Crystal & Space group & Functional & Result \\
\hline
NaBaTeF & P4/nmm & optB88-vdW & unit cell volume 221.9 Å³; number of atoms in the cell 8 \\
BaHfSe$_{3}$ & P2$_{1}$/c, No. 14 & r²SCAN & unit-cell volume 582.0 Å³; number of atoms in the cell 20 \\
Cs$_{4}$Rb$_{2}$MgV$_{2}$O$_{8}$Te & P$\bar{3}$m1, No. 164 & r²SCAN & cell volume 474.7 Å³; number of atoms in the cell 18 \\
HfSiO$_{4}$ (hafnium(IV) silicate) & Ima2, No. 46 & GGA-PBE & unit cell volume (Z = 4) 610.9 Å³ \\
FeCoAgPb & F$\bar{4}$3m, No. 216 & GGA-PBE & cell volume V 267.7 Å³; number of formula units Z 4 \\
α-PbO2-type tin(IV) oxide & Pbcn, No. 60 & r2SCAN+rVV10 & conventional cell volume (Z = 4) 141.3 Å³ \\
RbVF6 & R-3m & GGA-PBEsol & conventional cell volume (hexagonal axes, 24 atoms) 382.3 Å³ \\
KBiAlTaO$_{6}$ & P4mm, No. 99 & MACE-MPA-0 (machine-learned potential) & unit-cell volume (Z = 1) 122.9 Å³ \\
KCu$_{4}$Bi$_{3}$ & P4/mmm, No. 123 & PET-OMat-S (machine-learned potential) & unit cell volume (Z = 1) 189.2 Å³ \\
antifluorite Li2Se & Fm-3m & HSE & unit-cell volume 213.1 Å³; number of atoms in the cell 12 \\
vanadium aluminium carbide MAX phase & P6$_{3}$/mmc, No. 194 & r2SCAN, at 300 K with vibrations & volume of the unit cell (8 atoms) 95.52 Å³ \\
Ga$_{2}$Te$_{3}$ (gallium sesquitelluride) & R$\bar{3}$m, No. 166 & DFT-LDA & conventional cell volume (hexagonal axes, 15 atoms) 384.3 Å³ \\
BaMn$_{3}$Se$_{4}$ & I$\bar{4}$2m, No. 121 & r²SCAN & unit cell volume 425.0 Å³; number of formula units Z 2 \\
BiGaTeO6 & P-31c & r²SCAN & volume of the unit cell (18 atoms) 231.3 Å³ \\
In$_{2}$GaAs$_{3}$ & P3m1, No. 156 & r²SCAN & unit cell volume 159.6 Å³; number of formula units Z 1 \\
NbPt$_{2}$ & Immm, No. 71 & HISS & unit cell volume (6 atoms) 93.08 Å³ \\